Computed values

With SG4, we obtain for Hf3As4 (space group I-43d) a unit cell volume of 515.1 Å³, a number of atoms in the cell of 28 and a volume per atom of 18.40 Å³.
Calculations on BaCa2Zn3O3S3 (space group R3) with PBEsol yield a unit cell volume (hexagonal axes) of 647.7 Å³ and a number of formula units Z of 3.
With r2SCAN, we obtain for Cu2Au5In (space group P4/mmm) a unit cell volume (8 atoms) of 131.6 Å³.
Calculations on CdMn3Te4 (space group P-3m1) with PBE (remark: not the ground state) yield a unit cell volume (Z = 1) of 197.9 Å³.
Calculations on WTiTa2O8 (space group Cm) with r2SCAN yield a unit cell volume of 306.2 Å³ and a number of atoms in the cell of 24.
Calculations on AuSbS3 (space group C2/m) with r2SCAN+rVV10 yield a unit cell volume (Z = 4) of 478.4 Å³ and a volume per atom of 23.92 Å³.
Calculations on LiHgBO3 (space group P-1) with PBEsol yield a unit cell volume (12 atoms) of 147.8 Å³.
Calculations on Lu2C2Te (space group C2/m) with r2SCAN yield a unit cell volume (10 atoms) of 184.4 Å³.
With r2SCAN+rVV10, we obtain for Ba(OH)2 (space group C2) a unit cell volume of 133.6 Å³ and a number of formula units Z of 2.
With PBEsol, we obtain for Na2LaScTe4 (space group P2/m) a unit cell volume (Z = 1) of 247.2 Å³.
With HSE06, we obtain for MnFe2PdPt2 (space group P4mm) (remark: not the ground state; doubtful: the cell isn't fully relaxed) a unit cell volume (Z = 1) of 87.97 Å³.
Calculations on ZnTl3AsSe4 (space group P1) with r2SCAN yield a unit cell volume of 262.8 Å³ and a number of atoms in the cell of 9.
With r2SCAN, we obtain for AcGaRuO6 (space group P-31c) a unit cell volume of 245.7 Å³, a number of formula units Z of 2 and a volume per atom of 13.65 Å³.
Calculations on RuPt2NiAl4 (space group Cmmm) with r2SCAN yield a unit cell volume of 214.1 Å³, a number of formula units Z of 2 and a volume per atom of 13.38 Å³.
Calculations on Au2TlBi2 (space group C2/m) with r2SCAN yield a unit cell volume (10 atoms) of 276.8 Å³.
With HSE06+D3, we obtain for C6H2F4O2 (space group P21/c) a unit cell volume of 299.4 Å³, a number of formula units Z of 2 and a volume per atom of 10.69 Å³.
With r2SCAN, we obtain for ErNiH3 (space group Pm-3m) a unit cell volume of 41.80 Å³, a number of atoms in the cell of 5 and a volume per atom of 8.360 Å³.
Calculations on CaYCu4 (space group F-43m) with HSE06 yield a unit cell volume (Z = 4) of 426.2 Å³.
With PBEsol, we obtain for Hg2AsI (space group R3m) a unit cell volume (hexagonal axes, Z = 3) of 401.0 Å³.
With r2SCAN+D3(BJ), we obtain for YTiInGa (space group F-43m) (remark: not the ground state) a unit cell volume of 335.8 Å³ and a number of formula units Z of 4.
With HSE06, we obtain for GePbSi2C3Sn (space group Cm) a unit cell volume of 250.9 Å³ and a number of formula units Z of 2.
With PBEsol, we obtain for RbAuI3 (space group C2/m) a unit cell volume of 781.4 Å³ and a number of atoms in the cell of 20.
With r2SCAN+rVV10, we obtain for Rb2CdGeTe4 (space group I-42m) a unit cell volume (16 atoms) of 557.0 Å³ and a volume per atom of 34.81 Å³.
With PBEsol, we obtain for PbGaAlSe4 (space group P4/nbm) a unit cell volume of 357.2 Å³ and a number of formula units Z of 2.